Simulation summary

- Co4Ni4Ir (space group C2/m): r²SCAN energy above the ground-state hull 26 meV atom⁻¹, E_coh 4.96 eV per atom, N(EF) 0.94 per eV per atom, bare Sommerfeld coefficient 19.89 mJ/(mol K²), volumetric mass density 10.99 g/cm^3, spin-orbit-corrected formation energy per atom 0.002 eV per atom